| Compound | Space group | Functional | Result |
|---|---|---|---|
| Ag$_5$CuNiZn | Pmmm | DFT-r2SCAN | volume of the conventional unit cell (Z = 1) 122.1 Å³ |
| Bi$_3$InS$_6$ | R3m | r²SCAN+rVV10 | volume of the conventional unit cell (hexagonal axes, Z = 3) 755.7 Å³; volume per atom 25.19 Å³ |
| Ge$_2$O$_4$SnZn | Pm | r²SCAN+rVV10 | volume of the conventional unit cell (Z = 1) 125.8 Å³ |
| BaO$_6$SrTc$_2$ | P6$_3$/mmc | DFT-HSE06 | volume of the conventional unit cell 267.4 Å³; number of formula units Z 2 |
| CdS$_2$Te$_3$Zn$_4$ | R3m | DFT-r2SCAN | volume of the conventional unit cell (hexagonal axes) 782.0 Å³; number of atoms in the cell 30; volume per atom 26.07 Å³ |
| GeTe$_4$Y$_5$ | I4/m | r²SCAN+rVV10 | volume of the conventional unit cell 566.2 Å³; number of atoms in the cell 20; volume per atom 28.31 Å³ |
| CsHgRbTe | F-43m | DFT-PBEsol | volume of the conventional unit cell (Z = 4) 647.5 Å³ |
| C$_2$CoNi$_4$RuZn$_2$ | I4/mmm | PET-OMat-S (machine-learned potential) | volume of the conventional unit cell (Z = 2) 220.4 Å³ |